Hf1 Mn2 Te4 (C2/m) / r2SCAN+rVV10 (remark: without LO-TO splitting) / highest Γ-point phonon frequency 190 cm-1
P-3m1 BaMg2Sb2(10-11)/Pm-3m Ca3PN(100) stack / r2SCAN+rVV10 with HSE06 band edges / Ev(BaMg2Sb2) - Ev(Ca3PN) -0.28 eV / Ec(BaMg2Sb2) - Ec(Ca3PN) -0.74 eV
Ag1 Ba1 Sc1 Se3 (P21/m), selenium monovacancy, Wyck. 2e, frac. coords [0.73, 0.25, 0.95] / r2SCAN+rVV10 with HSE06 band edges (remark: further charges may be stable) / transition level (0/2+) above Ev 0.26 eV / transition level (0/2+) below Ec 1.15 eV
Mo2 S4 Se2 W1 (P3m1) / HSE06 with spin–orbit coupling / σ/τ (undoped, 600 K) 0.00019 ×10¹⁸ per Ω m s / σ/τ (undoped, 900 K) 0.0099 ×10¹⁸ per Ω m s
CuNiF2 (R-3m) / r2SCAN+U+rVV10 / λ at the reflectance dip 490 nm / dip reflectance 29 %
In1 Pt7 (Fm-3m) / DFT (r2SCAN) / Drude plasma energy ħΩ_p 5.78 eV / rms electron group velocity at EF 4.02 ×10⁵ m/s / product of resistivity and mean free path 6.56 ×10⁻¹⁶ Ω m²
Gd3 K2 Rb1 S6 (C2/m) / DFT (PBEsol) / polycrystalline transverse sound velocity 2.513 km/s / Debye characteristic temperature from elastic data 279.8 K
V3O5F (Pmn21) / r2SCAN+U / V rms displacement from equilibrium along a, ⟨u_a²⟩^(1/2), at 298 K 0.057 Å / root mean square displacement (RMSD) of V along the crystallographic b axis at 298 K 0.066 Å / r.m.s. amplitude of thermal vibration of V along the c-axis at T = 298 K 0.066 Å / O rms displacement from equilibrium along a, ⟨u_a²⟩^(1/2), at 298 K 0.070 Å / root mean square displacement (RMSD) of O along the crystallographic b axis at 298 K 0.078 Å / r.m.s. amplitude of thermal vibration of O along the c-axis at T = 298 K 0.078 Å